Computed values

Task: estimate the r2SCAN meta-GGA result for Sc₂MoAs₂S₂ [R3m].
Answer: volumetric mass density 4.55 g/cc, ΔE vs. competing phases 120 meV/atom and cohesive energy of the solid 4.95 eV per atom

Task: estimate the r2SCAN meta-GGA result for Hf₂NbGeO₈ [Cmmm].
Answer: volumetric mass density 7.771 g/cc, mean nearest-neighbour distance 1.981 Å, lattice parameter along the a axis 6.650 Å, unit-cell edge length b 6.656 Å, cell length c 6.282 Å and average distance from the Nb site to its 6 nearest neighbors 2.034 Å

Q: What does r2SCAN meta-GGA give for Sr₄ZnO₅ [P1̄]?
A: The volumetric mass density is 5.13 g/cc, the ΔE vs. competing phases is 129 meV/atom and the cohesive energy of the solid is 4.87 eV per atom.

Task: estimate the r2SCAN meta-GGA result for Mn3Pd [Pmmm].
Answer: volumetric mass density 7.64 g/cc, ΔE vs. competing phases 1 meV/atom, cohesive energy of the solid 3.72 eV per atom and density of states at the Fermi level 0.58 per eV per atom

Task: estimate the rVV10 result for NaSnGaF6 [P3].
Answer: volumetric mass density 4.448 g/cc, mean nearest-neighbour distance 2.042 Å, lattice parameter along the a axis 5.627 Å, cell length c 4.431 Å and average distance from the Na site to its 6 nearest neighbors 2.415 Å

Q: What does r2SCAN meta-GGA give for Y₂BiO₂ [I4/mmm]?
A: The volumetric mass density is 6.89 g/cc, the cohesive energy of the solid is 6.18 eV per atom and the density of states at the Fermi level is 0.117 per eV per atom.

Task: estimate the r2SCAN meta-GGA result for CaZr2Ir2 [I4/mmm].
Answer: volumetric mass density 8.99 g/cc, ΔE vs. competing phases 2 meV/atom, cohesive energy of the solid 6.32 eV per atom and density of states at the Fermi level 0.70 per eV per atom

Q: What does r2SCAN+rVV10 give for Bi₂ZrO₅ [P4₂/n]?
A: The volumetric mass density is 7.85 g/cc, the ΔE vs. competing phases is 46 meV/atom and the cohesive energy of the solid is 5.39 eV per atom.

Task: estimate the r2SCAN meta-GGA result for Zn8TeSe7 [F-43m].
Answer: volumetric mass density 5.33 g/cc, ΔE vs. competing phases 13 meV/atom and cohesive energy of the solid 2.79 eV per atom

Task: estimate the r2SCAN meta-GGA result for Zr₂TaRu₆Zn₃ [Cmmm].
Answer: volumetric mass density 10.72 g/cc, mean nearest-neighbour distance 2.649 Å, lattice parameter along the a axis 4.498 Å, unit-cell edge length b 13.52 Å, cell length c 5.940 Å and average distance from the Zn site to its first coordination shell 2.803 Å

Q: What does r2SCAN+rVV10 give for As–Te–Se glass (5 at.% As, 25 at.% Te and 70 at.% Se) (remark: a learned potential made the glass)?
A: The specific mass is 4.67 g/cc.

Q: What does r2SCAN+rVV10 give for Y₃O₃TeCl [R3m]?
A: The volumetric mass density is 5.23 g/cc, the ΔE vs. competing phases is 60 meV/atom and the cohesive energy of the solid is 6.50 eV per atom.